Q: What does DFT (r2SCAN) give for Co6NiPt (Fm-3m)?
A: The volumetric mass density is 10.94 g/cc, the decomposition energy ΔEd (compound minus competing phases) is 49 meV atom⁻¹, the cohesion energy is 4.86 eV atom⁻¹ and the N(EF) is 0.69 per eV per atom.

Task: estimate the r2SCAN+rVV10 result for C10H8I3N2Sb (P-1).
Answer: C24 -4.1 GPa, C25 0.5 GPa, C26 30.0 GPa, C34 -0.9 GPa, C35 -0.7 GPa and C36 -3.7 GPa

Q: What does DFT (r2SCAN) give for Ca2Pt3InGe4 (P-4m2) (remark: metallic, and in good metals electrons carry most of the heat)?
A: The bulk/shear modulus ratio is 4.21, the compressional wave velocity is 3.88 km/s, the transverse wave speed cT is 1.65 km/s, the vm is 1.86 km/s, the Debye characteristic temperature is 205 K and the minimum lattice thermal conductivity κ_min is 0.55 W/m-K.

Task: estimate the DFT (r2SCAN) result for IrGaSn (I4/mmm).
Answer: density of states at the Fermi level with spin-orbit coupling 0.34 per eV per atom

Q: What does DFT (r2SCAN) give for BaAg4Al9 (I4/mcm)?
A: The unscreened intraband plasma energy is 4.37 eV, the smallest principal value of unscreened ħω_p is 3.91 eV, the lowest plasmon energy is 12.97 eV, the quasi-static Q_LSPR (−ε1/ε2) at 633 nm is 0.54, the absorptance averaged over the solar spectrum in the opaque limit is 27 % and the visible light transmission (VLT) through a 10 nm film is 17 %.

Task: estimate the DFT (r2SCAN) result for ZrAl3-type Pd3Tl (I4/mmm).
Answer: CIE L* 84, colour parameter a* 1, CIE 1976 b* coordinate 7 and CIELAB chroma C* 7

Task: estimate the BEEF-vdW result for LaInHgS3 (Cmcm).
Answer: formation energy -1.05 eV atom⁻¹

Q: What does r2SCAN+rVV10 give for ordered Ba0.5Sr0.5As (P-62m) (at 300 K)?
A: The percentage ratio of third-order to harmonic forces under classical thermal sampling is 22, the percentage contribution of four-phonon processes to the scattering of heat-carrying phonons is 7 and the percentage of κ_lat carried by phonon coherences is 8.

Q: What does DFT (r2SCAN) give for CaWN2 (R3m)?
A: The shear modulus is 163 GPa and the Young's modulus of elasticity is 401 GPa.

Task: estimate the PET-MAD-S 1.6 (machine-learned potential) result for MgCdHgSe3 (Imm2) (remark: without LO-TO splitting).
Answer: top zone-centre optical mode 288 cm⁻¹

Task: estimate the hybrid DFT (HSE06) result for NbRuAl2 (P4/mmm).
Answer: ΘD (elastic) 537.6 K

Task: estimate the DFT (r2SCAN) result for SrLaGa3O7 (Cmm2).
Answer: Fröhlich coupling constant α for electrons 2.19, conduction-band polaron binding energy 120 meV, effective mass of the electron polaron 0.61 m_e, valence-band Fröhlich constant 5.00, hole polaron binding energy 285 meV and average LO phonon energy 53 meV

Q: What does GAM give for AgGa6Sn (P4/mmm)?
A: The V/N is 19.3 Å³ per atom.

Q: What does r2SCAN+U give for Cs6Ni5F16 (Cmce)?
A: The energy above the convex hull is 3 meV atom⁻¹ and the volumetric mass density is 4.80 g/cc.

Q: What does r2SCAN+rVV10 give for NbS2Br2 (P-1)?
A: The √⟨u_a²⟩ of Br at 298 K is 0.110 angstrom, the rms displacement of Br along the b axis at 298 K is 0.109 angstrom and the r.m.s. amplitude of thermal vibration of Br along the c-axis at T = 298 K is 0.124 angstrom.

Task: estimate the r2SCAN+U+rVV10 result for (NH4)2Mn(SO4)F3 (P21/c).
Answer: valence-band hole effective mass at an angle of 7° to a 3.0 m_e and effective mass of holes at 7° to the ab-plane normal 25 m_e